At the r2SCAN+D3(BJ)-ATM level, neutral interstitial Se in Sc4CSe3 [Cmmm, #65] (32-atom cell, from the pure elements) shows a defect formation energy of 2.02 eV. At the PET-OMat-S (machine-learned potential) level, a neutral Ga vacancy in CrGa4 [Im-3m] (25-atom cell, Ga-rich) shows a defect formation energy of 2.36 eV.